First-principles data

Pb2Br3Cl [C2/m]; r2SCAN+rVV10; conduction-band effective mass 0.76 mₑ
Gd3Ru2Ge3 [Cmcm]; DFT (r2SCAN); max. atomic-sphere spin moment ms 7.12 Bohr magnetons
half-Heusler YPdSb, electron carriers; HSE06+SOC; Seebeck coefficient α for a doping density of 1e+18/cm³ at 900 K 18 μV K⁻¹; Seebeck coefficient α for a doping density of 1e+19/cm³ at 900 K -95 μV K⁻¹; Seebeck coefficient α for a doping density of 1e+20/cm³ at 900 K -287 μV K⁻¹; Seebeck coefficient α for a doping density of 1e+21/cm³ at 900 K -124 μV K⁻¹
Mg2Co5B4 [Fmmm]; DFT (r2SCAN); volume dependence of the magnetic moment, ∂ln m/∂ln V 3.04; incompressibility K 180 GPa
AgC3N2H6S [P-1], N-site O, on the 2i (0.4, 0.26, 0.93) site; r2SCAN+rVV10 with HSE06 band edges (remark: further charges may be stable); trap level Et − Ev (+/-) 2.24 eV; trap depth Ec − Et (+/-) 2.17 eV
Si0.11C0.56O0.05H0.28 glass (1.690 g/cm3); r2SCAN+rVV10 (remark: a learned potential made the glass); Young's modulus E 66.611 GPa; average bond length d_avg 1.599 angstrom; formation energy 0.034 eV atom⁻¹; mean normal stress (positive in compression) -0.649 GPa
Ca2AgCoN2 [Pmmm], temperature: 300, mass of: Ag, mass: 63.5; Boltzmann equation in r2SCAN, with Ag's mass set to 63.5 (remark: without scattering by spins); average lattice thermal conductivity at 300 K (BTE, r2SCAN) with the atomic mass of one element changed 7.43 W/(m K); phonon thermal conductivity κph in the highest-κ direction at 300 K, from the Boltzmann equation with r2SCAN and a modified mass for one element 14.97 W/(m K); lattice thermal conductivity along the least conductive direction at 300 K (BTE, r2SCAN, one element's atomic mass modified) 2.22 W/(m K); r2SCAN-BTE phonon thermal conductivity anisotropy factor (highest/lowest direction) at 300 K after changing the atomic mass of one element 6.73; mean phonon thermal conductivity of the isotopically pure crystal at 300 K from the Boltzmann transport equation in r2SCAN, with the mass of one element altered 7.47 W/(m K); lattice thermal conductivity along the a axis at 300 K from the Boltzmann transport equation in r2SCAN with the atomic mass of one element changed 14.97 W/(m K)
Hf2Ru4SnGe [R-3m]; DFT (r2SCAN); magnetic moment 0.00 μB/atom